HSEsol gives double perovskite Ba₂CaTeO₆ a volume of the unit cell of 575.6 Å³ and a number of atoms in the cell of 40.